Simulation summary

rock-salt indium monophosphide; r2SCAN; unit cell volume (Z = 4): 166.0 Å³; volume per atom: 20.75 Å³
trigonal Bi15Mg32VO72 (P3, No. 143); r2SCAN; cell volume V: 1368 Å³; number of formula units Z: 1; volume per atom: 11.40 Å³
tetragonal Mg3LiHg2 (P4/mmm, No. 123); PBEsol; volume of the conventional unit cell: 119.3 Å³; number of atoms in the cell: 6
hexagonal Ir9Sn5B4 (P-62m, No. 189); PBE; volume of the unit cell: 284.8 Å³; number of atoms in the cell: 18; volume per atom: 15.82 Å³
tetragonal Al3PN2 (I-4m2, No. 119); PBEsol; conventional cell volume: 158.0 Å³; number of formula units Z: 2; volume per atom: 13.17 Å³
β-Na2ThF6; r²SCAN+rVV10; cell volume V: 115.1 Å³; number of formula units Z: 1
rhombohedral Fe2Co2Si (R-3m, No. 166); r2SCAN; unit cell volume (hexagonal axes, Z = 3): 165.6 Å³
cubic Fr2YInI6 (Fm-3m, No. 225); SOGGA11; cell volume V: 2610 Å³; number of formula units Z: 4; volume per atom: 65.26 Å³
orthorhombic CoPtPdNi (Cmmm, No. 65); EAM (force field); cell volume V (Z = 4): 206.4 Å³
rhombohedral CdZnSSe (R3m, No. 160); PBEsol+U; volume of the conventional unit cell (hexagonal axes): 276.8 Å³; number of formula units Z: 3
Ba2Ag6In (P-3m1); PBEsol; unit cell volume: 214.6 Å³; number of atoms in the cell: 9; volume per atom: 23.84 Å³
Mo5Ru2 (C2/m); r2SCAN; cell volume V (14 atoms): 212.6 Å³; volume per atom: 15.18 Å³
trigonal yttrium orthoscandate (P3m1, No. 156); PBEsol; conventional cell volume: 60.53 Å³; number of atoms in the cell: 5
triclinic GdSc15O24 (P1, No. 1); r2SCAN; unit cell volume: 494.4 Å³; number of atoms in the cell: 40
orthorhombic vanadium diboride (Cmmm, No. 65); MACE-MPA-0 (machine-learned potential); conventional cell volume (6 atoms): 46.96 Å³; volume per atom: 7.827 Å³
tetragonal ZrTi2Mo (P4/mmm, No. 123); WC; unit cell volume: 69.77 Å³; number of formula units Z: 1; volume per atom: 17.44 Å³
monoclinic GdICl2 (C2/m, No. 12); r²SCAN+rVV10; unit cell volume: 563.2 Å³; number of formula units Z: 4; volume per atom: 35.20 Å³
stillwellite-type LaSiBO5 (P31, No. 144); r2SCAN; unit-cell volume (Z = 3): 277.0 Å³; volume per atom: 11.54 Å³
BaFe2O4 (P63); r²SCAN+U; volume of the unit cell: 902.2 Å³; number of atoms in the cell: 56; volume per atom: 16.11 Å³
orthorhombic CsZrVF7 (Cmcm, No. 63); r2SCAN; cell volume V (40 atoms): 626.4 Å³; volume per atom: 15.66 Å³
rhombohedral ZrSn3Te8 (R-3m, No. 166); r2SCAN; unit-cell volume (hexagonal axes): 1212 Å³; number of atoms in the cell: 36
tetragonal dimercury difluoride (I4/mmm, No. 139); optB86b-vdW; cell volume V: 150.6 Å³; number of atoms in the cell: 8
monoclinic Pt3Zn3Ge2 (Pm, No. 6); r2SCAN (remark: doubtful: it relaxed to a cell whose proportions differ from the given one's by over 8%); unit cell volume (8 atoms): 127.9 Å³
orthorhombic TiVO4 (Cmmm, No. 65); PBEsol; conventional cell volume (Z = 2): 120.2 Å³; volume per atom: 10.02 Å³